{"compound": "monoclinic ZnIn2Se2S2", "space_group": "C2", "system": "at 300 K", "method": "r²SCAN+rVV10", "cubic forces at classical thermal displacements percent of harmonic": 20, "four phonon percent of heat carrying phonons scattering": 9, "tunnelling percent of conductivity": 1}
{"compound": "cubic Hf3SiO8", "space_group": "P-43m", "system": "at 600 K", "method": "r2SCAN", "cubic forces at classical thermal displacements percent of harmonic": 16, "four phonon percent of heat carrying phonons scattering": 14, "tunnelling percent of conductivity": 18}
{"compound": "MnTe6O13", "space_group": "R-3", "system": "at 300 K", "method": "r²SCAN+U", "cubic forces at classical thermal displacements percent of harmonic": 15, "four phonon percent of heat carrying phonons scattering": 12, "tunnelling percent of conductivity": 33}
{"compound": "cubic HfAuGa", "space_group": "F-43m", "system": "at 600 K", "method": "r2SCAN", "cubic forces at classical thermal displacements percent of harmonic": 20, "four phonon percent of heat carrying phonons scattering": 9, "tunnelling percent of conductivity": 1}